Compound & Space group & Method & Result \\
\hline
Cu2ZnSnSe3S & Cm & r2SCAN & mean Bader basin volume (Cu) 14.9 Å³; mean Bader basin volume (Zn) 14.5 Å³; mean Bader basin volume (Sn) 21.0 Å³; mean Bader basin volume (Se) 29.0 Å³; mean Bader basin volume (S) 25.3 Å³ \\
Pd$_3$Zn$_8$ & #12 & r2SCAN & mean Bader basin volume (Pd) 17.6 Å³; mean Bader basin volume (Zn) 12.5 Å³ \\
PbSiO$_3$ & #13 & r2SCAN & mean Bader basin volume (Pb) 24.0 Å³; mean Bader basin volume (Si) 2.8 Å³; mean Bader basin volume (O) 15.9 Å³ \\
Ca$_2$Zn$_3$Ga$_4$Al & #115 & r2SCAN & mean Bader basin volume (Ca) 14.3 Å³; mean Bader basin volume (Zn) 18.8 Å³; mean Bader basin volume (Ga) 22.9 Å³; mean Bader basin volume (Al) 12.1 Å³ \\
RhGaGe & F-43m & r2SCAN & mean Bader basin volume (Rh) 19.3 Å³; mean Bader basin volume (Ga) 14.2 Å³; mean Bader basin volume (Ge) 17.0 Å³ \\
YZn$_{10}$Al$_2$ & #69 & r2SCAN & mean Bader basin volume (Y) 16.3 Å³; mean Bader basin volume (Zn) 16.1 Å³; mean Bader basin volume (Al) 12.0 Å³ \\
BaSrMgGa & #216 & r2SCAN & mean Bader basin volume (Ba) 32.1 Å³; mean Bader basin volume (Sr) 24.0 Å³; mean Bader basin volume (Mg) 37.0 Å³; mean Bader basin volume (Ga) 46.0 Å³ \\
Co2NiAl3 & P4/mmm & r2SCAN & mean Bader basin volume (Co) 18.1 Å³; mean Bader basin volume (Ni) 17.4 Å³; mean Bader basin volume (Al) 5.3 Å³ \\
Na$_3$P & #185 & r2SCAN & mean Bader basin volume (Na) 11.4 Å³; mean Bader basin volume (P) 58.3 Å³ \\
HfZrPd6 & P63/mmc & r2SCAN & mean Bader basin volume (Hf) 12.6 Å³; mean Bader basin volume (Zr) 12.4 Å³; mean Bader basin volume (Pd) 17.0 Å³ \\
Ca$_5$Pd$_4$ & #62 & r2SCAN & mean Bader basin volume (Ca) 15.0 Å³; mean Bader basin volume (Pd) 35.8 Å³ \\
Nb3P2 & Pnma & r2SCAN & mean Bader basin volume (Nb) 14.5 Å³; mean Bader basin volume (P) 18.1 Å³ \\
Ba$_3$Pd$_2$Ga$_3$ & #63 & r2SCAN & mean Bader basin volume (Ba) 29.5 Å³; mean Bader basin volume (Pd) 26.5 Å³; mean Bader basin volume (Ga) 26.8 Å³ \\
BiCrTiO$_6$ & #102 & r2SCAN+U & mean Bader basin volume (Bi) 12.5 Å³; mean Bader basin volume (Cr) 7.7 Å³; mean Bader basin volume (Ti) 6.9 Å³; mean Bader basin volume (O) 12.5 Å³ \\
Sr3TeO6 & P21/c & r2SCAN & mean Bader basin volume (Sr) 16.7 Å³; mean Bader basin volume (Te) 8.5 Å³; mean Bader basin volume (O) 15.1 Å³ \\
ScZrNiPt & #216 & r2SCAN & mean Bader basin volume (Sc) 10.4 Å³; mean Bader basin volume (Zr) 13.9 Å³; mean Bader basin volume (Ni) 18.2 Å³; mean Bader basin volume (Pt) 26.3 Å³ \\
Pd$_2$Sc$_2$O$_7$ & #227 & r2SCAN & mean Bader basin volume (Pd) 11.2 Å³; mean Bader basin volume (Sc) 8.5 Å³; mean Bader basin volume (O) 11.2 Å³ \\
Ag$_3$TiBr$_2$F$_6$ & #12 & r2SCAN & mean Bader basin volume (Ag) 18.8 Å³; mean Bader basin volume (Ti) 6.5 Å³; mean Bader basin volume (Br) 28.7 Å³; mean Bader basin volume (F) 14.4 Å³ \\
BiSc2WO8 & Cmmm & r2SCAN & mean Bader basin volume (Bi) 15.1 Å³; mean Bader basin volume (Sc) 8.5 Å³; mean Bader basin volume (W) 8.7 Å³; mean Bader basin volume (O) 13.7 Å³ \\
VO(SO$_4$)·5H$_2$O & #31 & r2SCAN+U+rVV10 & mean Bader basin volume (V) 7.5 Å³; mean Bader basin volume (H) 1.6 Å³; mean Bader basin volume (S) 3.6 Å³; mean Bader basin volume (O) 16.7 Å³ \\
Rb$_3$Mg$_2$Br$_2$Cl$_5$ & #139 & r2SCAN+rVV10 & mean Bader basin volume (Rb) 27.2 Å³; mean Bader basin volume (Mg) 5.5 Å³; mean Bader basin volume (Br) 43.8 Å³; mean Bader basin volume (Cl) 29.8 Å³ \\
K$_2$NaAcCl$_6$ & #14 & r2SCAN+rVV10 & mean Bader basin volume (K) 21.7 Å³; mean Bader basin volume (Na) 9.2 Å³; mean Bader basin volume (Ac) 24.2 Å³; mean Bader basin volume (Cl) 37.1 Å³ \\
KCd$_2$SbBr$_8$ & #10 & r2SCAN+rVV10 & mean Bader basin volume (K) 19.6 Å³; mean Bader basin volume (Cd) 17.7 Å³; mean Bader basin volume (Sb) 20.9 Å³; mean Bader basin volume (Br) 37.3 Å³ \\
CuCrO$_3$ & #2 & r2SCAN+U & mean Bader basin volume (Cu) 9.1 Å³; mean Bader basin volume (Cr) 7.0 Å³; mean Bader basin volume (O) 11.4 Å³ \\